formula & space group & case & theory & remark & formation energy [eV per atom] & lab value \\
\hline
ordered Cd0.25Zn0.75Se & P-43m & - & r²SCAN+rVV10 & - & -0.79 & - \\
Zn2Si & Immm & - & r2SCAN & - & 0.30 & - \\
TaTiV5Pd & Immm & - & PBEsol & - & -0.02 & - \\
Au3IrOF4 & P-1 & - & r²SCAN+rVV10 & - & -0.94 & - \\
Pd5Te3 & P321 & - & r²SCAN+rVV10 & - & -0.35 & - \\
InLu5N6 & C2/m & - & r2SCAN & - & -1.71 & - \\
Sr3LaZn4 & P4/mmm & - & r2SCAN & - & -0.21 & - \\
LaYS2 & R3m & - & HSE06 & doubtful: it includes the strain energy of another functional's geometry & -2.25 & - \\
SrI2 (strontium diiodide) & P4_2/mnm & - & r2SCAN & - & -1.94 & SrI2 (Pbca): formation enthalpy -563.1 kJ/mol, or -1.945 eV/atom (298 K) \\
orpiment (diarsenic trisulfide) & P2_1/c & - & revTPSS & - & -0.14 & formation enthalpy -88.7 kJ/mol (orpiment, single crystal, 298 K) \\
Ag5In2O6 & P-31m & - & r2SCAN & - & -0.80 & - \\
ordered Y2Se1.5S1.5 & Pmc2_1 & - & r2SCAN & - & -2.28 & - \\
Ba2La2Sb2O & I4/mmm & - & r²SCAN+rVV10 & - & -1.82 & - \\
SrAg3Ga & I4mm & - & r2SCAN & - & -0.23 & - \\
Ce2CoNiN & P4/mmm & - & MACE-MPA-0 (machine-learned potential) & - & -0.59 & - \\
PbGeO4 & I4_1md & - & SCAN+rVV10 & doubtful: it includes the strain energy of another functional's geometry & -1.35 & - \\
Mg2PdPtH8 & C2/m & - & HSE06 & - & -0.23 & - \\
CeCd3As3 & Cmcm & - & r²SCAN+rVV10 & - & -0.63 & - \\
MgHf & P4/nmm & no spin & r2SCAN & - & -0.01 & - \\
AgCu3Au3In & P-6m2 & 1 + 1 superlattice & TM & doubtful: it includes the strain energy of another functional's geometry & 0.00 & - \\
CuGa3As2Se2 & P-4m2 & - & r²SCAN+rVV10 & - & -0.49 & - \\
MgCrRu2 & P4/mmm & - & r2SCAN & - & 0.06 & - \\
YNiInSi2 & I-4m2 & - & HSE06 & - & -0.42 & - \\
Ag4Sc & I4/m & - & HSE06 & doubtful: it includes the strain energy of another functional's geometry & -0.19 & - \\